Simulation summary

r²SCAN, harmonic predicts that ThPt3 in Pm-3m has a high-to-low edge ratio of the lowest-lying vibrational band gap at the r2SCAN level (1 if no gap opens) of 1, a zero-point energy (ZPE) calculated with r2SCAN of 18.5 meV/atom and a r2SCAN vibrational entropy at 298 K of 178.8 J/(mol K).
r²SCAN, harmonic gives MgSc2S3 in P-3m1 a high-to-low edge ratio of the lowest-lying vibrational band gap at the r2SCAN level (1 if no gap opens) of 1.04, a zero-point energy (ZPE) calculated with r2SCAN of 42.9 meV/atom and a r2SCAN vibrational entropy at 298 K of 152.4 J/(mol K).
r²SCAN, harmonic predicts that Zr6C5 in C2/m (element: C) has a high-to-low edge ratio of the lowest-lying vibrational band gap at the r2SCAN level (1 if no gap opens) of 1.45, a zero-point energy (ZPE) calculated with r2SCAN of 65.3 meV/atom, a r2SCAN vibrational entropy at 298 K of 200 J/(mol K), a mean vibration frequency of carbon atoms with the r²SCAN meta-GGA of 520 cm⁻¹, a carbon mean force constant ⟨F⟩ calculated with r2SCAN of 195 N/m and a 1D u_rms(C) at 0 K (r2SCAN) of 0.0531 angstrom.
r²SCAN, harmonic predicts that Ti2Pd3 in Cmcm has a high-to-low edge ratio of the lowest-lying vibrational band gap at the r2SCAN level (1 if no gap opens) of 1, a zero-point energy (ZPE) calculated with r2SCAN of 28.7 meV/atom and a r2SCAN vibrational entropy at 298 K of 177.0 J/(mol K).
r²SCAN+rVV10, harmonic predicts that CaSO4 in I-42m has a high-to-low edge ratio of the lowest-lying vibrational band gap at the r2SCAN level (1 if no gap opens) of 1.23, a zero-point energy (ZPE) calculated with r2SCAN of 91.6 meV/atom and a vibrational contribution to the entropy at 298 K (r²SCAN with dispersion) of 103.8 J/(mol K). Experiment gives CaSO4 (insoluble form, Cmcm) a standard entropy of 106.7 J/(mol K) (298 K).
r²SCAN, harmonic gives Ca3SbN in Pm-3m a high-to-low edge ratio of the lowest-lying vibrational band gap at the r2SCAN level (1 if no gap opens) of 1, a zero-point energy (ZPE) calculated with r2SCAN of 38.0 meV/atom and a r2SCAN vibrational entropy at 298 K of 151.0 J/(mol K).
r²SCAN, harmonic gives ScPt5Si in P4/mmm a high-to-low edge ratio of the lowest-lying vibrational band gap at the r2SCAN level (1 if no gap opens) of 1.09, a zero-point energy (ZPE) calculated with r2SCAN of 31.0 meV/atom and a r2SCAN vibrational entropy at 298 K of 240.8 J/(mol K).
r²SCAN, harmonic gives CsCl-type ScCo a high-to-low edge ratio of the lowest-lying vibrational band gap at the r2SCAN level (1 if no gap opens) of 1, a zero-point energy (ZPE) calculated with r2SCAN of 35.9 meV/atom and a r2SCAN vibrational entropy at 298 K of 57.4 J/(mol K).